{"compound": "CoFeMnAl", "space_group": "Fm-3m, No. 225", "system": "random alloy", "method": "r2SCAN", "remark": "The cell didn't keep the structure that is given, since it was strained by 4%, so its values are those of a distorted form", "mean lengths of the given structures bonds (Co–Mn) [Å]": 2.49, "mean lengths of the given structures bonds (Co–Al) [Å]": 2.50, "mean lengths of the given structures bonds (Fe–Mn) [Å]": 2.57, "mean lengths of the given structures bonds (Fe–Al) [Å]": 2.56}
{"compound": "Sr2Cr0.5Al0.5TaO6", "space_group": "Fm-3m, No. 225", "system": "random alloy", "method": "r2SCAN+U", "remark": "The cell didn't keep the structure that is given, since the atoms of one kind of site moved 0.14 Å together, so its values are those of a distorted form", "mean lengths of the given structures bonds (Cr–O) [Å]": 1.97, "mean lengths of the given structures bonds (Al–O) [Å]": 1.92}